First-principles data

Calculations on Bi<sub>4</sub>Pt<sub>4</sub>Ti<sub>3</sub> (I-42m, #121) with r²SCAN yield a shear elastic modulus of 39.1 GPa, a Young's modulus of 106 GPa, a Poisson's ratio (μ) of 0.35, a mass density of 11.6 g/cc, a modulus of hydrostatic compression of 116 GPa and a universal anisotropy of 0.28. Calculations on FeIr<sub>3</sub> (P6<sub>3</sub>/mmc, #194) with DFT-LDA (remark: not the ground state) yield a magnetic moment per atom of 0.00 μ_B/atom.